[r²SCAN] PbGaO(BO3) [P21/m]: unit cell volume (14 atoms) = 170.5 Å³
[r²SCAN] MgMoPd6 [P4/mmm]: unit cell volume = 119.5 Å³, number of atoms in the cell = 8
[TPSS] orthorhombic RuCu₃ [Cmmm]: unit cell volume (8 atoms) = 97.42 Å³
[r²SCAN] trigonal HfRh₂Pt₆ [P3̄1m]: unit cell volume (9 atoms) = 138.5 Å³
[r²SCAN] monoclinic KCoS₂ [C2/c]: unit cell volume = 382.7 Å³, number of formula units Z = 4
[PBEsol] VWMnGe [F-43m] (remark: not the ground state; doubtful): unit cell volume (16 atoms) = 211.6 Å³, volume per atom = 13.22 Å³
[EAM (force field)] orthorhombic Au₉CuAg₂ [Cmmm]: unit cell volume = 396.5 Å³, number of atoms in the cell = 24
[PBEsol] monoclinic TiVWFe₇Co₂ [Cm]: unit cell volume = 265.5 Å³, number of formula units Z = 2, volume per atom = 11.06 Å³
[rVV10] tetragonal ZnO (zinc oxide) [P4/nmm]: unit cell volume (4 atoms) = 55.20 Å³, volume per atom = 13.80 Å³
[MACE-MPA-0 (machine-learned potential)] tetragonal RbKMgSnTe₄ [P4₂22]: unit cell volume (16 atoms) = 577.0 Å³
[HSE06] BaPt2Al2 [I4/mmm]: unit cell volume (10 atoms) = 218.2 Å³
[r²SCAN] CaSi2O5 [Pbam]: unit cell volume (Z = 4) = 305.0 Å³
[GFN1-xTB (tight binding)] monoclinic Ga₄AsN₃ [Cm]: unit cell volume = 246.9 Å³, number of formula units Z = 2
[PBEsol] tetragonal TaOs₂ [I4₁/amd]: unit cell volume (Z = 8) = 362.4 Å³, volume per atom = 15.10 Å³
[PBE] orthorhombic NbW₅IrPt [Pmm2]: unit cell volume (8 atoms) = 128.8 Å³, volume per atom = 16.10 Å³
[r²SCAN] monoclinic Cu₆PtO₈ [C2/m]: unit cell volume = 336.3 Å³, number of formula units Z = 2, volume per atom = 11.21 Å³
[r²SCAN] chalcopyrite cadmium tin arsenide: unit cell volume = 454.4 Å³, number of atoms in the cell = 16
[r2SCAN+D3] langbeinite-type thallium cadmium sulfate (remark: D3 may have made this false): unit cell volume = 1125 Å³, number of formula units Z = 4
[r2SCAN+U] rhombohedral Ac₂CuFeO₆ [R3̄]: unit cell volume (hexagonal axes, Z = 3) = 369.0 Å³
[r²SCAN] Pd6Ag2BP [R-3]: unit cell volume (hexagonal axes) = 455.1 Å³, number of formula units Z = 3
[r²SCAN] tetragonal PtSiP₂ [P4̄m2]: unit cell volume = 73.02 Å³, number of atoms in the cell = 4, volume per atom = 18.26 Å³
[r²SCAN] monoclinic MgGa₂S₄ (magnesium thiogallate) [C2/c]: unit cell volume (84 atoms) = 1769 Å³, volume per atom = 21.06 Å³
[r2SCAN+rVV10] rhombohedral HfZrCS [R3m]: unit cell volume (hexagonal axes) = 180.8 Å³, number of formula units Z = 3, volume per atom = 15.06 Å³
[PBEsol] tetragonal CsAg₅Te₃ [P4₂/mnm]: unit cell volume = 942.8 Å³, number of atoms in the cell = 36